First-principles data

1. trigonal Sc-Pd-Au-Zn compound ScPd2AuZn2 (P-3m1, trigonal): DFT-r2SCAN d_NN(Pd–Zn) 2.68 angstrom, d_NN(Au–Zn) 2.74 angstrom, d_NN(Sc–Pd) 2.74 angstrom
2. orthorhombic lanthanum scandium oxide La2Sc2O5 (Imma, orthorhombic): DFT-r2SCAN d_NN(Sc–O) 2.04 angstrom, d_NN(La–O) 2.38 angstrom
3. tetragonal Ba8P5At (I-4, tetragonal): r²SCAN+rVV10 d_NN(Ba–P) 3.16 angstrom, d_NN(Ba–At) 3.53 angstrom
4. monoclinic mercury nitride HgN3 (P21/c, monoclinic): r²SCAN+rVV10 smallest nitrogen–nitrogen separation d_min 1.15 angstrom, d_NN(Hg–N) 2.18 angstrom
5. tetragonal lanthanum magnesium iron carbide La2MgFeC (P4/mmm, tetragonal): DFT-r2SCAN d_NN(Fe–C) 1.90 angstrom, d_NN(La–C) 2.73 angstrom, d_NN(La–Mg) 3.33 angstrom
6. monoclinic potassium sodium neptunium sulfide KNa3Np2S6 (C2/m, monoclinic): DFT-r2SCAN d_NN(Np–S) 2.55 angstrom, d_NN(Na–S) 2.81 angstrom, d_NN(K–S) 3.06 angstrom
7. V12AlSn2Sb (Pmmm): DFT-r2SCAN smallest vanadium–vanadium separation d_min 2.28 angstrom, d_NN(V–Al) 2.66 angstrom, d_NN(V–Sb) 2.75 angstrom, d_NN(V–Sn) 2.75 angstrom
8. rhombohedral rubidium plutonium tantalum oxide Rb2PuTa3O12 (R-3m, rhombohedral): DFT-r2SCAN d_NN(Ta–O) 1.95 angstrom, d_NN(Pu–O) 1.99 angstrom, d_NN(Rb–O) 3.14 angstrom
9. tetragonal Mg2SnGeP4 (I-4, tetragonal): DFT-r2SCAN d_NN(Ge–P) 2.34 angstrom, d_NN(Sn–P) 2.52 angstrom, d_NN(Mg–P) 2.53 angstrom
10. orthorhombic lanthanum tin telluride La2SnTe5 (Pbam, orthorhombic): r²SCAN+rVV10 d_NN(Sn–Te) 2.96 angstrom, d_NN(La–Te) 3.24 angstrom
11. orthorhombic Ba-Sr-Ga compound Ba2SrGa2 (Immm, orthorhombic): DFT-r2SCAN smallest gallium–gallium separation d_min 2.53 angstrom, d_NN(Ba–Ga) 3.46 angstrom, d_NN(Sr–Ga) 3.71 angstrom
12. hexagonal strontium rhodium germanide SrRh6Ge4 (P-6m2, hexagonal): DFT-r2SCAN d_NN(Rh–Ge) 2.49 angstrom, d_NN(Sr–Ge) 3.15 angstrom
13. hexagonal Y-Zn-Ga compound YZnGa (P63/mmc, hexagonal): DFT-r2SCAN d_NN(Zn–Ga) 2.51 angstrom, d_NN(Y–Zn) 3.11 angstrom
14. tetragonal Y-Pd-Ag compound YPd2Ag (P4/mmm, tetragonal): DFT-r2SCAN d_NN(Pd–Ag) 2.90 angstrom, d_NN(Y–Pd) 2.90 angstrom
15. tetragonal Ru-Cu-Al compound Ru4CuAl5 (P4/mmm, tetragonal): DFT-r2SCAN d_NN(Ru–Al) 2.50 angstrom, d_NN(Cu–Al) 2.61 angstrom
16. tetragonal Sr-Mg-Rh-Zn compound SrMg2RhZn (P4/mmm, tetragonal): DFT-r2SCAN d_NN(Mg–Rh) 2.47 angstrom, d_NN(Rh–Zn) 2.47 angstrom, d_NN(Sr–Mg) 3.50 angstrom